First-principles data

According to r2SCAN with HSE06 band edges, Tb on Sr's site in Sr4Zr3TiO12 in P-1 (site 2i at 0.5 0.98 0.74, in the growth that favours it most) (remark: further charges may be stable) has a midgap formation energy of -1.55 eV.
At the r2SCAN with HSE06 band edges level, Be<sub>B</sub> in Li<sub>6</sub>HoB<sub>3</sub>O<sub>9</sub> in P2<sub>1</sub>/c (Wyckoff position 4e (0.41, 0.64, 0.34), at the chemical potential limit most favorable to the defect) shows a midgap formation energy of 0.19 eV.
According to r2SCAN with HSE06 band edges, Si on P's site in Na2Ge3P3 in C2/m (site 4i at 0.37 0 0.44, in the growth that favours it most) (remark: further charges may be stable) has a midgap formation energy of 0.87 eV.
According to r2SCAN with HSE06 band edges, Se<sub>P</sub> in LaSiP<sub>3</sub> in P2<sub>1</sub>/c (Wyckoff position 4e (0.32, 0.71, 0.74), at the chemical potential limit most favorable to the defect) (remark: further charges may be stable) has a midgap formation energy of 0.43 eV.
At the r2SCAN with HSE06 band edges level, Pm<sub>Ag</sub> in silver tantalum sulfide AgTaS<sub>3</sub> in Cmcm (under the most favorable growth conditions for the defect) (remark: further charges may be stable) shows a midgap formation energy of 1.87 eV.
According to r2SCAN with HSE06 band edges, Zn on Cu's site in Cu2MgSiTeSe3 in Cm (in the growth that favours it most) (remark: further charges may be stable) has a midgap formation energy of 0.79 eV.
At the r2SCAN with HSE06 band edges level, Li<sub>Sr</sub> in strontium magnesium fluoride SrMgF<sub>4</sub> in Cmc2<sub>1</sub> (under the most favorable growth conditions for the defect) (remark: further charges may be stable) shows a midgap formation energy of -0.88 eV.
At the r2SCAN with HSE06 band edges level, interstitial H in AgSnO(AsO4) in C2/c (in equilibrium with the phases into which the crystal would decompose) shows a midgap formation energy of 0.49 eV.
According to r2SCAN with HSE06 band edges, Er on Mg's site in MgGaF5 in C2221 (in the growth that favours it most) has a midgap formation energy of -0.34 eV.
According to r2SCAN with HSE06 band edges, O<sub>i</sub> in La<sub>2</sub>O<sub>2</sub>Te in I4/mmm (under the most favorable growth conditions for the defect) (remark: further charges may be stable) has a midgap formation energy of 0.71 eV.
According to r2SCAN with HSE06 band edges, Si on B's site in Ag2GaBO4 in I-4 (in equilibrium with the phases into which the crystal would decompose) (remark: further charges may be stable) has a midgap formation energy of 0.10 eV.
According to r2SCAN+rVV10 with HSE06 band edges, Cu<sub>Mg</sub> in NiAs-type MgTe (under the most favorable growth conditions for the defect) (remark: further charges may be stable) has a midgap formation energy of 0.90 eV.
At the r2SCAN with HSE06 band edges level, Mg<sub>i</sub> in alpha-Si<sub>3</sub>N<sub>4</sub> in P31c (under the most favorable growth conditions for the defect) (remark: further charges may be stable) shows a midgap formation energy of 2.42 eV.
At the r2SCAN with HSE06 band edges level, Cr on Cu's site in Cu3N in Pm-3m (in equilibrium with the phases into which the crystal would decompose) shows a midgap formation energy of 1.98 eV.
According to r2SCAN with HSE06 band edges, interstitial Ag in AgSnO(PO4) in C2/c (in equilibrium with the phases into which the crystal would decompose) (remark: further charges may be stable) has a midgap formation energy of 2.11 eV.
At the r2SCAN with HSE06 band edges level, Al<sub>Si</sub> in X1 phase Y<sub>2</sub>SiO<sub>5</sub> (under the most favorable growth conditions for the defect) (remark: further charges may be stable) shows a midgap formation energy of -0.11 eV.
At the r2SCAN with HSE06 band edges level, C<sub>O</sub> in PdSeO<sub>4</sub> in C2/c (Wyckoff site 8f, x = 0.02, y = 0.23, z = 0.08, chemical potentials fixed by the decomposition phases) shows a midgap formation energy of 5.35 eV.
According to r2SCAN+rVV10 with HSE06 band edges, F<sub>S</sub> in cesium copper sulfide CsCuS<sub>4</sub> in P2<sub>1</sub>2<sub>1</sub>2<sub>1</sub> (at (0.18, 0.9, 0.1) on Wyckoff site 4a, growth optimized to form this defect) has a midgap formation energy of 1.24 eV.
At the r2SCAN with HSE06 band edges level, H<sub>i</sub> in KH<sub>3</sub>Se<sub>2</sub>O<sub>8</sub> in P2<sub>1</sub>/c (in equilibrium with the competing phases the host would decompose into) shows a midgap formation energy of 0.69 eV.
At the r2SCAN+rVV10 with HSE06 band edges level, S on P's site in zinc-blende InP in F-43m (in the growth that favours it most) (remark: further charges may be stable) shows a midgap formation energy of -0.01 eV.
According to r2SCAN with HSE06 band edges, Zn<sub>i</sub> in lanthanum zinc oxide La<sub>2</sub>Zn<sub>2</sub>O<sub>5</sub> in Pnma (under the most favorable growth conditions for the defect) (remark: further charges may be stable) has a midgap formation energy of 2.09 eV.
At the r2SCAN with HSE06 band edges level, N<sub>O</sub> in Zr<sub>3</sub>GeO<sub>8</sub> in I-42m (Wyckoff position 8i (0.21, 0.21, 0.41), at the chemical potential limit that most favours the defect) (remark: further charges may be stable) shows a midgap formation energy of 2.18 eV.
At the r2SCAN+rVV10 with HSE06 band edges level, Mg on Zn's site in MgZnTeSe in R3m (in the growth that favours it most) shows a midgap formation energy of 0.06 eV.
At the r2SCAN with HSE06 band edges level, V<sub>Zn</sub> in zinkosite (ZnSO<sub>4</sub>) (under the most favorable growth conditions for the defect) (remark: By its imaginary polar vibration the perfect crystal would distort at 0 K, and these numbers are for the undistorted form) shows a midgap formation energy of -0.47 eV.